Computed values

| Formula | Symmetry | Method | r²SCAN+U emission energy Eem of Mn²⁺ [eV] |
|---|---|---|---|
| beta-MgSO4 | - | r²SCAN+U, scaled to measurement | 1.80 |
| Sr2CaWO6 | P21/c | r²SCAN+U, scaled to measurement | 1.86 |
| dolomite-type CaSn(BO3)2 | - | r²SCAN+U, scaled to measurement | 2.30 |